{"formula": "V2P3O11", "sg": "P-1", "xc": "r2SCAN+U", "total magnetic moment per atom [μB/atom]": 0.19}